Crystal & Space group & System & Theory & Remark & Seebeck coefficient at 600 K and a carrier concentration of 1e+18 cm⁻³ [μV/K] & Seebeck coefficient at 600 K and a carrier concentration of 1e+19 cm⁻³ [μV/K] & Seebeck coefficient at 600 K and a carrier concentration of 1e+20 cm⁻³ [μV/K] & Seebeck coefficient at 600 K and a carrier concentration of 1e+21 cm⁻³ [μV/K] \\
\hline
Sr7H12Br2 & P-6 & electrons & r2SCAN+SOC & - & -767 & -569 & -372 & -186 \\
LaV$_3$O$_9$ & No. 20 & p-type transport & r2SCAN+SOC & - & 763 & 564 & 365 & 163 \\
YAsSe & No. 62 & p-type transport & r2SCAN+SOC & The undoped crystal's own electrons and holes change the coefficient by 10 μV/K or more up to 10¹⁹ per cm³ at 300 K, up to 10²⁰ at 600 K and up to 10²⁰ at 900 K, and the second set's often at heavier doping and lower temperature too. Those values, of which some even have their sign reversed, hang on the gap, and on giving electrons and holes the same relaxation time. r2SCAN usually makes a gap too narrow & -91 & -30 & 104 & 80 \\
C$_4$H$_6$O$_6$Zn & No. 14 & mobile electrons & r2SCAN+SOC & - & -741 & -542 & -343 & -137 \\